Simulation summary

At the r2SCAN+rVV10 level, Ba4Rh in Cmce shows a distance to the convex hull of 8 meV atom⁻¹, an atomization energy per atom of 3.11 eV per atom, a DOS at EF of 0.72 per eV per atom, a bare electronic specific heat coefficient γ of 8.45 mJ/(mol K²) and a mass per unit volume of 4.25 g cm⁻³.

According to PBEsol+DMFT, Ni₇Pt in P-6m2 has a γ of 136.80 mJ/(mol K²).

At the PBEsol+DMFT level, YNi4Ge in Cmmm shows a γ of 12.348 mJ/(mol K²).

According to PET-MAD, harmonic, at constant volume, on a structure that the potential relaxed and DFT didn't, SnAlO₂ in P1 has a harmonic vibrational heat capacity at T = 298 K using a machine-learning force field (MLFF) of 73.6 J/(mol K).

According to r2SCAN+rVV10, V3WSe8 in Cm has a vibrational entropy at 50 K of 32 J/(mol K), a vibrational entropy at 100 K of 113 J/(mol K), a vibrational entropy at 200 K of 262 J/(mol K), a vibrational entropy at 298 K of 367 J/(mol K), a vibrational entropy at 600 K of 568 J/(mol K) and a vibrational entropy at 1000 K of 719 J/(mol K).

According to r2SCAN, Y3Ag8 in C2/m has a distance to the convex hull of 62 meV atom⁻¹, an atomization energy per atom of 3.42 eV per atom, a DOS at EF of 0.52 per eV per atom, a bare electronic specific heat coefficient γ of 13.4 mJ/(mol K²) and a mass per unit volume of 8.35 g cm⁻³.

According to r2SCAN+rVV10, InMg₂AgTe₄ in I-42m has a vibrational entropy at 50 K of 71.2 J/(mol K), a vibrational entropy at 100 K of 152.8 J/(mol K), a vibrational entropy at 200 K of 268.0 J/(mol K), a vibrational entropy at 298 K of 342.4 J/(mol K), a vibrational entropy at 600 K of 478.4 J/(mol K) and a vibrational entropy at 1000 K of 580.0 J/(mol K).

According to PBEsol+DMFT, Nb5Mn in P4/mmm has a γ of 16.314 mJ/(mol K²).

According to r2SCAN+rVV10, Y₄GeTe₂S in P2/m has a distance to the convex hull of 14 meV atom⁻¹, an atomization energy per atom of 5.40 eV per atom, a DOS at EF of 0.35 per eV per atom, a bare electronic specific heat coefficient γ of 6.56 mJ/(mol K²), a mass per unit volume of 5.70 g cm⁻³ and a SOC-corrected formation energy of -1.708 eV per atom.

At the r2SCAN+rVV10 level, a-In₁₆.₉Ga₁₃.₆Zn₁₁.₉O₅₇.₆ (remark: a learned potential made the glass) shows a phonon entropy Sph (T = 300 K) of 2.61 k_B per atom and a phonon zero-point energy of 62.8 meV atom⁻¹.

According to r2SCAN, AuTaHf in P4/nmm has a distance to the convex hull of 36 meV atom⁻¹, an atomization energy per atom of 6.27 eV per atom, a DOS at EF of 0.75 per eV per atom, a bare electronic specific heat coefficient γ of 5.28 mJ/(mol K²), a mass per unit volume of 16.34 g cm⁻³ and a SOC-corrected formation energy of -0.374 eV per atom.

According to PBEsol+DMFT, Ti4VN4 in I4/m has a γ of 18.612 mJ/(mol K²).

At the PBEsol level, TiCu₂P₂ in P-3m1 shows a lowest zone-centre optic mode frequency (negative when imaginary) of 124.3 cm-1, a coefficient of linear expansion at 300 K averaged over the three principal axes of 11.62 10⁻⁶/K, a thermodynamic Grüneisen parameter γth at 300 K of 1.895, a constant-pressure heat capacity at 300 K of 114.60 J/(mol K) and an entropy S at T = 298.15 K of 139.75 J/(mol K).

At the r2SCAN level, AlGaY₂C in P4/mmm shows a distance to the convex hull of 75 meV atom⁻¹, an atomization energy per atom of 5.00 eV per atom, a DOS at EF of 0.22 per eV per atom, a bare electronic specific heat coefficient γ of 2.60 mJ/(mol K²) and a mass per unit volume of 4.94 g cm⁻³.

According to r2SCAN+U, CrNb3(PO4)6 in R3 has a vibrational entropy at 50 K of 37 J/(mol K), a vibrational entropy at 100 K of 133 J/(mol K), a vibrational entropy at 200 K of 343 J/(mol K), a vibrational entropy at 298 K of 534 J/(mol K), a vibrational entropy at 600 K of 983 J/(mol K) and a vibrational entropy at 1000 K of 1374 J/(mol K).

At the r2SCAN level, Pt₆Ru₃La₁₄ in P3m1 shows a distance to the convex hull of 20 meV atom⁻¹, an atomization energy per atom of 5.49 eV per atom, a DOS at EF of 0.89 per eV per atom, a bare electronic specific heat coefficient γ of 48.5 mJ/(mol K²), a mass per unit volume of 8.61 g cm⁻³ and a SOC-corrected formation energy of -0.775 eV per atom.